YPSe2S2 [P-1]
functional: r2SCAN+rVV10
elastic constant C45: 0.5 GPa
elastic constant C46: -2.9 GPa
elastic constant C56: 1.9 GPa

Sr5Al4 [C2/m]
functional: r2SCAN meta-GGA
elastic constant C44: 22.0 GPa
elastic constant C55: 15.0 GPa
elastic constant C66: 22.5 GPa
elastic constant C15: -4.0 GPa
elastic constant C25: 4.0 GPa
elastic constant C35: -12.0 GPa